{"compound": "LaAuAs", "space_group": "P3m1", "method": "r²SCAN", "width of hyperbolic range [eV]": 0.00, "mean interband ε2 from 800 to 2500 nm": 8.6}
{"compound": "MgCuIn2", "space_group": "Cmcm, #63", "method": "r²SCAN", "width of hyperbolic range [eV]": 0.00, "mean interband ε2 from 800 to 2500 nm": 46}